Simulation summary

Q: What does PBE give for NbCr4MoC6 [P-6m2]?
A: The conventional cell volume is 110.9 Å³ and the number of atoms in the cell is 12.

Q: What does PBEsol give for monoclinic wolframite ScNbO4?
A: The unit cell volume is 138.4 Å³ and the number of atoms in the cell is 12.

Q: What does r2SCAN+D3(BJ) give for In2Te2ClBr [Cm]?
A: The cell volume is 413.5 Å³ and the number of formula units Z is 2.

Task: estimate the PET-OMat-S (machine-learned potential) result for Mn3Cu2Mg3 [Immm].
Answer: unit-cell volume (16 atoms) 248.2 Å³

Task: estimate the rev-vdW-DF2 result for W2SeTe3 [P-3m1, trigonal].
Answer: cell volume 290.1 Å³ and number of formula units Z 2

Task: estimate the LDA result for Sr2MgSn3 [Cm].
Answer: conventional cell volume 343.3 Å³ and number of formula units Z 2

Q: What does PET-MAD-S 1.6 (machine-learned potential) give for ZrSiC2 [P63mc, hexagonal]?
A: The conventional cell volume (Z = 2) is 107.3 Å³.

Task: estimate the r2SCANh result for PbZrO3 [Amm2, orthorhombic].
Answer: unit cell volume (10 atoms) 145.8 Å³

Task: estimate the r2SCAN result for PdAg6Au [P-6m2, hexagonal].
Answer: unit cell volume (8 atoms) 135.8 Å³

Task: estimate the r2SCAN result for double perovskite Ba2ScTaO6.
Answer: cell volume (40 atoms) 561.1 Å³

Task: estimate the MACE-MPA-0 (machine-learned potential) result for MgMnCoPt [P-43m, cubic].
Answer: unit-cell volume (16 atoms) 223.8 Å³

Task: estimate the MACE-MPA-0 (machine-learned potential) result for LiHTa2O6 [R3, rhombohedral].
Answer: volume of the conventional unit cell (hexagonal axes, Z = 3) 298.2 Å³

Q: What does r2SCAN+D3(BJ) give for GaBrI2 [Cm, monoclinic]?
A: The cell volume (8 atoms) is 304.3 Å³ and the volume per atom is 38.03 Å³.

Q: What does PET-OMat-S (machine-learned potential) give for MgLaMn2Al [I-4m2, tetragonal] (remark: doubtful: it relaxed to a cell whose proportions differ from the given one's by over 8%)?
A: The unit cell volume is 209.2 Å³, the number of atoms in the cell is 10 and the volume per atom is 20.92 Å³.

Q: What does MACE-MPA-0 (machine-learned potential) give for Pb6SSe5 [C2/m]?
A: The unit-cell volume (24 atoms) is 713.5 Å³ and the volume per atom is 29.73 Å³.

Q: What does r2SCAN give for TlPdF3 [P63/mmc, hexagonal]?
A: The volume of the unit cell (Z = 4) is 332.8 Å³.

Task: estimate the TM result for Lu2O2Se [P-3m1, trigonal].
Answer: unit cell volume 81.25 Å³ and number of formula units Z 1

Q: What does PET-OMat-S (machine-learned potential) give for ordered RbMo0.5W0.5Cl6 [R-3m, rhombohedral]?
A: The unit-cell volume (hexagonal axes) is 1483 Å³ and the number of atoms in the cell is 48.

Task: estimate the r2SCAN result for SrMgGe [Pnma].
Answer: unit cell volume (12 atoms) 309.4 Å³ and volume per atom 25.78 Å³

Task: estimate the MACE-MPA-0+D3(BJ) (machine-learned potential) result for CsGdO2 [P63/mmc, hexagonal].
Answer: volume of the conventional unit cell (8 atoms) 151.0 Å³ and volume per atom 18.87 Å³

Task: estimate the PBE result for rock-salt ScSb [Fm-3m, cubic].
Answer: unit cell volume 204.4 Å³ and number of formula units Z 4

Task: estimate the AM05 result for LaZn2GeN [Cmcm, orthorhombic].
Answer: conventional cell volume 331.0 Å³, number of formula units Z 4 and volume per atom 16.55 Å³

Task: estimate the PET-MAD-S 1.6 (machine-learned potential) result for ordered CdSe0.5S0.5 [P-4m2, tetragonal].
Answer: volume of the unit cell 108.1 Å³, number of atoms in the cell 4 and volume per atom 27.04 Å³

Task: estimate the PET-OMat-S (machine-learned potential) result for CaMgLa4S6 [P2/m, monoclinic].
Answer: conventional cell volume 287.2 Å³ and number of atoms in the cell 12

Q: What does rev-vdW-DF2 give for ordered SnS0.5Se0.5 [Pmn21, orthorhombic]?
A: The volume of the conventional unit cell is 207.5 Å³ and the number of atoms in the cell is 8.

Task: estimate the r2SCAN result for Au4In2Sb [R-3m, rhombohedral].
Answer: volume of the conventional unit cell (hexagonal axes) 467.0 Å³ and number of formula units Z 3

Task: estimate the PET-OMAD-S (machine-learned potential) result for YScGa2N4 [Cm, monoclinic].
Answer: unit-cell volume (16 atoms) 182.2 Å³

Task: estimate the PBE result for TiC [P63mc, hexagonal].
Answer: unit cell volume (Z = 4) 95.31 Å³

Q: What does r2SCAN give for Cu3VS4 [I-42m, tetragonal]?
A: The volume of the unit cell (16 atoms) is 283.5 Å³.

Task: estimate the PET-OMAD-S+D3(BJ) (machine-learned potential) result for CdBr2 [P3m1, trigonal].
Answer: cell volume (9 atoms) 241.1 Å³

Q: What does HSE06 give for Sr2Y4Au4ZnAgIn6 [Imm2, orthorhombic]?
A: The volume of the conventional unit cell (Z = 2) is 858.7 Å³ and the volume per atom is 23.85 Å³.

Task: estimate the PBE result for NiBi4 [P4/nbm, tetragonal].
Answer: cell volume 276.5 Å³ and number of atoms in the cell 10